When Ni10HgAu (space group C2/m) is calculated with hybrid DFT (HSE06) (remark: doubtful: the cells may be in different spin or electronic states, so their differences needn't come from the stated change; another spin order may be lower), the total magnetic moment per formula unit is 8.69 μB. When monoclinic Ac1 Co1 O5 Pa1 (space group No. 15) is calculated with r2SCAN+U, the total magnetic moment is 0.00 μB per formula unit. We ran DFT (r2SCAN) on SrMnNO2 (space group P4/mmm) (remark: another spin order may be lower) and found that its magnetic moment is 2.0 μB per formula unit. We ran r2SCAN+rVV10 on K2HgSn (space group Cmcm) and found that its magnetic moment per formula unit is 0.00 μB. When inverse spinel ferroferric oxide is calculated with AM05 (remark: doubtful: the run may have ended in a false, metastable or unconverged electronic or spin state), the total magnetic moment is 12.94 μB/formula unit. We ran PBE+U on monoclinic Ca1 Cr2 Ge1 O6 (space group No. 9) (remark: another spin order may be lower) and found that its total spin moment is 6.0 μB per formula unit. When trigonal Ir1 O6 Rh1 Sr1 (space group No. 162) is calculated with DFT (PBEsol) (remark: another spin order may be lower), the magnetic moment per formula unit is 0.73 μB. When hexagonal tungsten mononitride (space group No. 186) is calculated with DFT (r2SCAN), the magnetic moment is 0.00 μB/formula unit.